Calculated properties

| crystal | symmetry | system | functional | calculated bandgap energy [eV] | lab value |
|---|---|---|---|---|---|
| orthorhombic Sn4SSeTe2 | No. 25 | - | DFT-r2SCAN | 0.0 | - |
| Li-Pu-Bi compound LiPuBi | P6<sub>3</sub>/mmc | - | DFT-HSE06 | 0.0 | - |
| Mo3Ni2 | C2/m | on the lattice of Fe3Ni2 | AM05 | 0.0 | - |
| Li3CuO3 | P42/mnm | - | DFT-HSE06 | 2.9 | Li3CuO3 (phase not stated): band gap 0.88 eV (298 K, n-type) |
| Ru-Rh-Pt compound RuRh<sub>2</sub>Pt | P4/mmm | - | DFT-HSE06 | 0.0 | - |
| lanthanum gold germanide (La<sub>2</sub>AuGe) | Amm2 | - | rMS-RPBEl | 0.0 | - |
| C<sub>6</sub>H<sub>5</sub>N<sub>3</sub> | P2<sub>1</sub>/c | - | DFT-HSE06 | 4.7 | - |
| potassium calcium plutonium oxide (K<sub>3</sub>Ca<sub>2</sub>PuO<sub>6</sub>) | C2/m | - | DFT-HSE06 | 3.2 | - |
| CdGe<sub>2</sub>O<sub>5</sub> | P-1 | - | DFT-HSE06 | 3.7 | - |
| lead manganese vanadium oxide (Pb<sub>3</sub>Mn<sub>5</sub>V<sub>2</sub>O<sub>16</sub>) | P-3m1 | - | DFT-HSE06 | 1.6 | - |
| LaGaSe2 | Pmn21 | - | MS-PBEl | 1.8 | - |
| Mg-V-Ni compound MgV<sub>2</sub>Ni<sub>9</sub> | P4/mmm | - | DFT-r2SCAN | 0.0 | - |